- YGa₂ (P6/mmm, no. 191), under 2 GPa pressure: r2SCAN+SOC electronic DOS in a window of about ±0.2 eV centered on the Fermi energy 0.352 states/eV per atom, mean magnitude of the group velocity on the Fermi surface 6.920 10⁵ m/s
- delta-tungsten mononitride (P6̄m2, no. 187): GGA-PBEsol electronic DOS in a window of about ±0.2 eV centered on the Fermi energy 0.500 states/eV per atom, mean magnitude of the group velocity on the Fermi surface 7.217 10⁵ m/s, Drude plasma energy ħω_p averaged over directions 8.533 eV, ab-plane unscreened plasma frequency 8.298 eV, c-axis Drude plasma frequency 8.983 eV, direction-averaged ρλ 5.192 10⁻¹⁶ Ω m²
- InAlPSb (P3m1, no. 156): GGA-PBE electronic DOS in a window of about ±0.2 eV centered on the Fermi energy 0.079 states/eV per atom
- SrPd₅ (P6/mmm, no. 191): GGA-PBEsol electronic DOS in a window of about ±0.2 eV centered on the Fermi energy 0.896 states/eV per atom, Drude plasma energy ħω_p averaged over directions 4.732 eV, ab-plane unscreened plasma frequency 4.337 eV, c-axis Drude plasma frequency 5.436 eV, direction-averaged ρλ 9.769 10⁻¹⁶ Ω m², ρλ figure of merit for basal-plane transport 12.21 10⁻¹⁶ Ω m²